First-principles data

We ran r²SCAN on CdZnS2 in I-42d (remark: signs depend on the cell's orientation) and found that its linear EO (Pockels) coefficient r63 is -2.70 pm/V and its linear EO (Pockels) coefficient r41 is -2.51 pm/V.

We ran r²SCAN and r²SCAN+rVV10 on In2S3 in Imm2 (remark: signs depend on the cell's orientation) and found that its linear EO (Pockels) coefficient r51 is 16.1 pm/V, its linear EO (Pockels) coefficient r13 is 3.65 pm/V, its linear EO (Pockels) coefficient r23 is -3.15 pm/V, its linear EO (Pockels) coefficient r42 is -3.08 pm/V and its linear EO (Pockels) coefficient r33 is 0.83 pm/V.

We ran r²SCAN on Cd5OS4 in I-4m2, no. 119 (remark: signs depend on the cell's orientation) and found that its linear EO (Pockels) coefficient r13 is 1.33 pm/V and its linear EO (Pockels) coefficient r51 is 1.03 pm/V.

We ran r²SCAN and r²SCAN+rVV10 on AgGaSiSe4 in I-4 (remark: signs depend on the cell's orientation) and found that its linear EO (Pockels) coefficient r41 is -3.92 pm/V, its linear EO (Pockels) coefficient r63 is -3.18 pm/V, its linear EO (Pockels) coefficient r13 is 1.01 pm/V and its linear EO (Pockels) coefficient r51 is 0.87 pm/V.

When Ga3Ge2O14SbSr3 in P321, no. 150 is calculated with r²SCAN (remark: signs depend on the cell's orientation), the linear EO (Pockels) coefficient r11 is 0.94 pm/V and the linear EO (Pockels) coefficient r41 is 0.42 pm/V.

When CaLaMgNbO6 in Cm, no. 8 is calculated with r²SCAN (remark: signs depend on the cell's orientation), the linear EO (Pockels) coefficient r13 is -2.12 pm/V, the linear EO (Pockels) coefficient r31 is 0.96 pm/V, the linear EO (Pockels) coefficient r11 is -0.80 pm/V and the linear EO (Pockels) coefficient r53 is 0.01 pm/V.

We ran r²SCAN on Cu6S8WZr in F-43m, no. 216 (remark: signs depend on the cell's orientation) and found that its linear EO (Pockels) coefficient r41 is 0.27 pm/V.

We ran r²SCAN on Nb2O15P4 in P2_1, no. 4 (remark: signs depend on the cell's orientation) and found that its linear EO (Pockels) coefficient r41 is 0.01 pm/V and its linear EO (Pockels) coefficient r12 is 0.00 pm/V.

When Al3CaLaO7 in P2_1, no. 4 is calculated with r²SCAN (remark: signs depend on the cell's orientation), the linear EO (Pockels) coefficient r63 is 0.59 pm/V, the linear EO (Pockels) coefficient r52 is 0.57 pm/V, the linear EO (Pockels) coefficient r43 is 0.46 pm/V, the linear EO (Pockels) coefficient r32 is -0.27 pm/V, the linear EO (Pockels) coefficient r41 is 0.25 pm/V and the linear EO (Pockels) coefficient r12 is 0.18 pm/V.

We ran r²SCAN on Cu4Se4Ti in I-42m, no. 121 (remark: signs depend on the cell's orientation) and found that its linear EO (Pockels) coefficient r63 is 4.15 pm/V and its linear EO (Pockels) coefficient r41 is 3.71 pm/V.